{"compound": "Cu3 Ni1 Pt2", "space_group": "No. 12", "method": "PBEsol+DMFT", "electronic heat capacity coefficient γ [mJ/(mol K²)]": 10.386}
{"compound": "HfV3S3Se5", "space_group": "Pm", "system": "on the lattice of HfPt3S3Se5", "method": "PBEsol+DMFT", "electronic heat capacity coefficient γ [mJ/(mol K²)]": 108.19}
{"compound": "Fe1 Ir8", "space_group": "No. 139", "system": "under biaxial strain of +2% in the (001) plane", "method": "PBEsol+DMFT", "electronic heat capacity coefficient γ [mJ/(mol K²)]": 31.995}
{"compound": "La3 Ru2 Si3", "space_group": "No. 12", "method": "PBEsol+DMFT", "electronic heat capacity coefficient γ [mJ/(mol K²)]": 8.920}